Simulation summary

Crystal; Space group; Theory; Bader partial charge averaged over Sc sites [e]; Bader partial charge averaged over Mn sites [e]; Bader partial charge averaged over Ir sites [e]
Sc₆MnIr₅; Cmmm; r2SCAN; 1.60; -0.15; -1.89